crystal, space group, method, remark, ΔE_mix vs. I4/mmm Nb2Au3 and I4/mmm Ta2Au3 [meV per atom]
TaNb3Au6, "Amm2, no. 38", r2SCAN+SOC, doubtful: it includes the strain energy of another functional's geometry, -1.023